[r2SCAN with spin-orbit coupling, by independent particles and with the shift to HSE06's gap] InGa2Se3 (#8), gap: HSE06, wavelength: 589, thickness: 500: upper limit of solar power conversion efficiency (PCE) for a 500 nm film with SOC included = 15.7 %, independent-particle electronic dielectric constant ε∞ with SOC = 7.34